Simulation summary

compound	space group	method	result
PtGe₄	Ccce	DFT-r2SCAN	unit-cell volume 355.8 Å³; number of formula units Z 4; volume per atom 17.79 Å³
USc₂Ra₃O₉	P3̄m1	DFT-r2SCAN	unit cell volume (Z = 1) 232.1 Å³
Au₈Ba₃	Immm	DFT-r2SCAN	cell volume V (Z = 2) 588.9 Å³
Zn₃CdO₄	P3m1	r2SCANh	conventional cell volume 101.9 Å³; number of formula units Z 1
WSrS₄	I4₁/a	DFT-PBE	volume of the unit cell 648.1 Å³; number of atoms in the cell 24
Sn₂GdKO₆	P4/mmm	DFT-PBEsol	conventional cell volume (Z = 1) 131.2 Å³
ZnMgSeS	P1	DFT-r2SCAN	cell volume V 177.9 Å³; number of formula units Z 2; volume per atom 22.24 Å³
BaPbHf2O6	I-42m	DFT-PBE	volume of the unit cell (Z = 2) 290.0 Å³
Al₄TeSe₂S	P3m1	PBE+D3(BJ)	cell volume V 200.5 Å³; number of formula units Z 1; volume per atom 25.07 Å³
Cu₂CdI₄	I4̄2m	DFT-PBEsol	unit cell volume 445.4 Å³; number of atoms in the cell 14
IrRuTi₂O₈	Cmm2	SevenNet-0 (machine-learned potential)	unit cell volume (Z = 2) 263.0 Å³
TiLiNO	Pmmn	SevenNet-l3i5 (machine-learned potential)	volume of the unit cell 74.52 Å³; number of atoms in the cell 8; volume per atom 9.316 Å³
ZnCa₂Si	Amm2	SCAN	volume of the conventional unit cell (8 atoms) 199.8 Å³
GdMoC2	Pnma	DFT-r2SCAN	volume of the conventional unit cell (Z = 4) 212.3 Å³
NbZrHfN₃	P3̄m1	PET-OMat-S (machine-learned potential)	conventional cell volume (12 atoms) 139.3 Å³; volume per atom 11.60 Å³
In3Se2S	Cm	r2SCAN+D3(BJ)	volume of the conventional unit cell 684.5 Å³; number of atoms in the cell 24